DFT results

Q: What does r²SCAN+rVV10 give for rhombohedral As$_{2}$BaIn$_{2}$ (space group R$\bar{3}$m)?
A: The formation energy relative to the convex hull is 6 meV/atom, the cohesive energy (E$_{coh}$) is 3.53 eV/atom, the electronic DOS g(E$_{F}$) is 0.002 per eV per atom, the bare Sommerfeld coefficient is 0.020 mJ/(mol K²) and the mass per unit volume is 5.75 g/cm³.

Task: estimate the DFT (r2SCAN) result for Sc2NiPtC (space group P4/mmm).
Answer: formation energy relative to the convex hull 73 meV/atom, cohesive energy (E$_{coh}$) 5.96 eV/atom, electronic DOS g(E$_{F}$) 0.53 per eV per atom, bare Sommerfeld coefficient 6.25 mJ/(mol K²), mass per unit volume 7.94 g/cm³ and formation energy per atom including spin-orbit coupling -0.739 eV/atom

Task: estimate the DFT (r2SCAN) result for monoclinic Mg$_{2}$Pd$_{4}$Sr$_{3}$ (space group C2/m).
Answer: formation energy relative to the convex hull 25 meV/atom, cohesive energy (E$_{coh}$) 3.39 eV/atom, electronic DOS g(E$_{F}$) 0.46 per eV per atom, bare Sommerfeld coefficient 9.81 mJ/(mol K²) and mass per unit volume 5.52 g/cm³

Q: What does DFT (r2SCAN) give for orthorhombic NiRu$_{5}$ (space group Amm2)?
A: The formation energy relative to the convex hull is 62 meV/atom, the cohesive energy (E$_{coh}$) is 5.96 eV/atom, the electronic DOS g(E$_{F}$) is 0.85 per eV per atom, the bare Sommerfeld coefficient is 12.06 mJ/(mol K²) and the mass per unit volume is 11.95 g/cm³.